## VAu3 (Pm-3m)
vdW-DF-C09 results
remark: other calculations of this phase find no net moment
net moment: 3.40 μB per formula unit

## Sr2Cr2O5N (P4/mmm)
r2SCAN+U results
net moment: 0.00 μB per formula unit

## C1 Ca1 O3 (P321)
HSE06 results
net moment: 0.00 μB per formula unit

## Rb8Li8Mg7FeO16 (Cm)
r²SCAN results
remark: the magnetic order is undecided
net moment: 4.0 μB per formula unit

## K2NiF4-type Ba2PbO4
r²SCAN results
net moment: 0.00 μB per formula unit

## PbBi2O6 (P-31m)
r2SCAN+rVV10 results
net moment: 0.00 μB per formula unit

## Cu3 Ge15 O26 (P1)
r²SCAN results
net moment: 0.00 μB per formula unit

## Al1 Os1 Ru1 Ti1 (F-43m)
r²SCAN results
net moment: 0.00 μB per formula unit

## Sm2Th2UO10 (R-3m)
r²SCAN results
remark: 4f moments left out
net moment: 0.00 μB per formula unit

## Gd6 O12 Te1 (R-3)
mBEEF results
remark: other calculations of this phase find no net moment
net moment: 42.00 μB per formula unit

## FeAlCr2O6 (R3)
HSE06 results
net moment: 0.00 μB per formula unit

## O1 Tl2 (P-4m2)
rev-vdW-DF2 results
net moment: 0.00 μB per formula unit

## Cu1 Mn1 Na1 Se2 (P3m1)
SCAN results
remark: other calculations of this phase find no net moment
net moment: 5.0 μB per formula unit

## KTl2RuBr8 (P2/m)
r2SCAN+rVV10 results
net moment: 0.00 μB per formula unit

## Co4 Fe1 Hf1 (F-43m)
LDA results
net moment: 6.89 μB per formula unit

## Cu4P2O9 (Pnma)
HSE06 results
net moment: 2.00 μB per formula unit

## NiAl2O4 spinel
PBEsol results
remark: other calculations of this phase find no net moment
net moment: 2.00 μB per formula unit

## Cu2 La2 O1 Zr2 (I4/mmm)
BEEF-vdW results
net moment: 0.00 μB per formula unit

## Cs1 Cu1 Hg2 Se3 (P42/mmc)
HSE06 results
net moment: 0.00 μB per formula unit

## Cr1 N1 Y2 (C2/m)
HSE06 results
remark: another spin order may be lower
net moment: 3.23 μB per formula unit

## Ru1 Th3 (Cmcm)
r²SCAN results
net moment: 0.00 μB per formula unit

## In1 S3 Sb1 (Pnma)
HSE06+D3 results
net moment: 0.00 μB per formula unit

## U3AsN4 (R-3m)
r²SCAN results
net moment: 3.00 μB per formula unit

## Ca2 Nb1 O4 (Cmmm)
r²SCAN results
net moment: 0.00 μB per formula unit

## Rb2In2TeS3 (Fmm2)
r2SCAN+rVV10 results
net moment: 0.00 μB per formula unit

## double perovskite Nd2NiRuO6
r2SCAN+U results
remark: 4f moments left out
net moment: 0.00 μB per formula unit

## Hf2PON (P3m1)
r²SCAN results
net moment: 0.00 μB per formula unit

## In1 Sc4 Te6 (Cmcm)
r2SCAN+rVV10 results
net moment: 0.00 μB per formula unit

## Cr3 Li3 Ni2 S8 (P-3m1)
r2SCAN+rVV10 results
net moment: 9.00 μB per formula unit

## MoCo2Pt (I4/mmm)
TPSS results
net moment: 0.00 μB per formula unit

## K4 Np1 O12 Pa3 (Im-3m)
r²SCAN results
net moment: 0.00 μB per formula unit

## As1 F6 K1 (R-3)
r2SCAN+rVV10 results
net moment: 0.00 μB per formula unit